DFT results

With MACE-MPA-0 (machine-learned potential), we obtain for Fe₅Co₂Ni (space group R3m) a cell volume V (hexagonal axes) of 280.9 Å³ and a number of formula units Z of 3.
With r²SCAN, we obtain for Fe5Ru4Si3 (space group Imm2) a cell volume V (24 atoms) of 293.7 Å³ and a volume per atom of 12.24 Å³.
With PET-MAD-S 1.6 (machine-learned potential), we obtain for Pd2AgSn (space group Fm-3m) a cell volume of 271.3 Å³ and a number of atoms in the cell of 16.
With r2SCAN+rVV10, we obtain for Al3PS3 (space group R-3m) a cell volume (hexagonal axes, Z = 6) of 764.4 Å³.